crystal & space group & method & result \\
\hline
B$_{3}$NO$_{6}$ & C2 & r2SCAN & unit-cell volume 2594 Å³; number of atoms in the cell 80; volume per atom 32.42 Å³ \\
PrMn3As2 & P6/mmm & PBE & unit-cell volume (Z = 1) 98.40 Å³; volume per atom 16.40 Å³ \\
ytterbium (Yb) & Fm$\bar{3}$m & r2SCAN & unit-cell volume (4 atoms) 136.3 Å³; volume per atom 34.07 Å³ \\
Sr$_{2}$PdPtP$_{2}$ & Pc & SOGGA & unit-cell volume 249.0 Å³; number of formula units Z 2 \\
CsYTe$_{2}$ & P6$_{3}$/mmc & r2SCAN+rVV10 & unit-cell volume (8 atoms) 310.2 Å³; volume per atom 38.78 Å³ \\
AgCu$_{3}$Au$_{2}$Sn$_{2}$ & Amm2 & PBE & unit-cell volume 277.7 Å³; number of atoms in the cell 16 \\
TiVO$_{4}$ & P$\bar{4}$2$_{1}$m & SevenNet-l3i5 (machine-learned potential) & unit-cell volume (Z = 2) 126.0 Å³; volume per atom 10.50 Å³ \\
Ba$_{2}$ScO$_{2}$(BO$_{3}$) & Ima2 & r2SCAN & unit-cell volume (Z = 4) 503.6 Å³ \\
luzonite-type Ga$_{3}$AlAs$_{4}$ & - & r2SCAN & unit-cell volume 182.0 Å³; number of formula units Z 1 \\
Mg$_{4}$S$_{2}$SeTe & I$\bar{4}$2m & HSE06 & unit-cell volume 415.5 Å³; number of formula units Z 2 \\
InGa3AlN5 & R3m & r2SCAN+D3(BJ)+SOC & unit-cell volume (hexagonal axes, 30 atoms) 356.2 Å³ \\
6H-CdI2 & P-3m1 & PBE+D3(BJ) & unit-cell volume (Z = 3) 319.4 Å³ \\
Mg5AgAl & C2/c & r2SCAN & unit-cell volume 578.5 Å³; number of formula units Z 4; volume per atom 20.66 Å³ \\
YTiNO$_{2}$ & I2$_{1}$2$_{1}$2$_{1}$ & MACE-MPA-0 (machine-learned potential) & unit-cell volume 237.5 Å³; number of formula units Z 4 \\
Ti$_{2}$Nb$_{2}$CN$_{3}$ & I4/mmm & LDA & unit-cell volume 158.8 Å³; number of atoms in the cell 16 \\
SrYAl$_{3}$Ga & R3m & LDA & unit-cell volume (hexagonal axes) 364.9 Å³; number of atoms in the cell 18; volume per atom 20.27 Å³ \\
Y2Ag2Te3S & Cm & r2SCAN & unit-cell volume 443.4 Å³; number of formula units Z 2; volume per atom 27.71 Å³ \\
In$_{2}$GaAs$_{3}$ & P$\bar{3}$m1 & RPBE+D3 & unit-cell volume (6 atoms) 133.0 Å³ \\
HgIn2Se4 & I-4 & PBE & unit-cell volume (Z = 2) 426.7 Å³ \\
Rb$_{2}$ZnHgF$_{6}$ & Fm$\bar{3}$m & HSE06 & unit-cell volume 659.1 Å³; number of formula units Z 4; volume per atom 16.48 Å³ \\
Ba$_{2}$InO$_{3}$Cl & P4/nmm & PBE & unit-cell volume (Z = 2) 278.0 Å³; volume per atom 19.86 Å³ \\
Al$_{4}$B$_{4}$N$_{4}$Sb$_{3}$As & P$\bar{6}$m2 & PBE+D3(BJ) & unit-cell volume (16 atoms) 272.0 Å³; volume per atom 17.00 Å³ \\
Cu$_{2}$GeSTe$_{2}$ & Cm & PET-OMAD-S (machine-learned potential) & unit-cell volume 280.2 Å³; number of formula units Z 2 \\
TiMnRhPb & F$\bar{4}$3m & PET-OMat-S (machine-learned potential) & unit-cell volume 251.2 Å³; number of atoms in the cell 16 \\
Cd$_{2}$SnS$_{2}$Te & P3m1 & r2SCAN & unit-cell volume (Z = 1) 188.5 Å³ \\
NaLiBe$_{2}$P$_{2}$ & P$\bar{3}$m1 & PET-OMAD-S+D3(BJ) (machine-learned potential) & unit-cell volume 85.31 Å³; number of formula units Z 1 \\
Pb$_{2}$CdSnTe$_{4}$ & Cmme & r2SCAN & unit-cell volume 1040 Å³; number of formula units Z 4 \\
MgNb$_{2}$Si & Pbcm & r2SCAN & unit-cell volume 1458 Å³; number of formula units Z 20 \\
Cs$_{2}$CaPuBr$_{6}$ & Fm$\bar{3}$m & r2SCAN+U & unit-cell volume 1584 Å³; number of atoms in the cell 40 \\
Pb3SSe2 & C2/m & r2SCAN & unit-cell volume (Z = 2) 342.6 Å³; volume per atom 28.55 Å³ \\
AgIn$_{8}$ & I4/mmm & PBEsol & unit-cell volume (Z = 2) 435.6 Å³; volume per atom 24.20 Å³ \\
LaCoIn$_{5}$ & P4/mmm & PBEsol & unit-cell volume (Z = 1) 159.1 Å³; volume per atom 22.73 Å³ \\